Within r2SCAN, Ag2As2Sr [P4/nmm, #129] is found to have a plasma frequency of 3.99 eV, a root-mean-square Fermi velocity of 6.18 ×10⁵ m/s, a bulk resistivity × electron mean free path of 21.4 ×10⁻¹⁶ Ω m², a minimum plasma energy ħω_p of 1.93 eV, a largest intraband plasma frequency of 4.69 eV and a ρ × λ (best axis) of 15.9 ×10⁻¹⁶ Ω m².